First-principles data

BaS2 (Immm, orthorhombic) by PBEsol => conventional cell volume 175.6 Å³, number of formula units Z 2, volume per atom 29.26 Å³
Rb2TiO3 (Cmce, orthorhombic) by HSE06 => conventional cell volume (Z = 8) 972.5 Å³
Cu2CdO4 (P2/c, monoclinic) by r2SCAN+rVV10 => conventional cell volume 168.3 Å³, number of atoms in the cell 14
WRu (P-6m2) by r²SCAN => conventional cell volume 29.43 Å³, number of formula units Z 1
Ta2V3W6 (C2/m) by r²SCAN => conventional cell volume 342.5 Å³, number of formula units Z 2
Ba2NbSnO6 (P4/mmm) by r²SCAN => conventional cell volume (Z = 1) 142.6 Å³, volume per atom 14.26 Å³
Ni2IrZn2 (C2/m, monoclinic) by r²SCAN => conventional cell volume (10 atoms) 123.0 Å³
Mg6HgSe3Te4 (R3m) by PBEsol => conventional cell volume (hexagonal axes, 42 atoms) 1276 Å³
Ni2Pt (P-3m1, trigonal) by r2SCAN+rVV10 => conventional cell volume (3 atoms) 37.13 Å³
Sr6Al2O (Fm-3m, cubic) by PBEsol => conventional cell volume 1145 Å³, number of atoms in the cell 36, volume per atom 31.81 Å³
Ni5Zn4Si (P4/mmm, tetragonal) by PET-OMat-S (machine-learned potential) => conventional cell volume (10 atoms) 118.7 Å³
KZn4As3 (P4/mmm) by PBEsol => conventional cell volume (8 atoms) 170.0 Å³
Ti2ZnSn (I4/mmm, tetragonal) by rev-vdW-DF2 => conventional cell volume 135.9 Å³, number of atoms in the cell 8, volume per atom 16.99 Å³
AcCuAs2 (P21/m, monoclinic) by r2SCAN+rVV10 => conventional cell volume (Z = 2) 179.3 Å³
AlB2-type CrB2 (P6/mmm) by r²SCAN => conventional cell volume (Z = 1) 23.46 Å³, volume per atom 7.820 Å³
Zn5Co19O32 (R3m, rhombohedral) by r2SCAN+U => conventional cell volume (hexagonal axes) 1579 Å³, number of formula units Z 3, volume per atom 9.400 Å³
Zn2Ga2Sn2Sb5P (C2, monoclinic) by r²SCAN => conventional cell volume 698.5 Å³, number of atoms in the cell 24
L12 VRh3 by OFR2 => conventional cell volume 53.24 Å³, number of formula units Z 1
Ba3Sr3Au4Al4O10 (R3) by r²SCAN => conventional cell volume (hexagonal axes) 1351 Å³, number of formula units Z 3
Zr6Sn2O (P-3m1, trigonal) by PBEsol => conventional cell volume (9 atoms) 174.6 Å³
SnZrCl6 (R-3, rhombohedral) by PET-MAD-S 1.6 (machine-learned potential) => conventional cell volume (hexagonal axes, Z = 3) 672.4 Å³, volume per atom 28.02 Å³
Ge8H19AlCl2N2 (P21, monoclinic) by r2SCAN+D3(BJ) => conventional cell volume (Z = 2) 987.9 Å³
ZnCdSn2P2As2 (C2, monoclinic) by PET-MAD-S 1.6 (machine-learned potential) => conventional cell volume 406.0 Å³, number of formula units Z 2
Zn10S6Te3Se (P1, triclinic) by PET-OMat-S+D3(BJ) (machine-learned potential) => conventional cell volume 442.3 Å³, number of formula units Z 1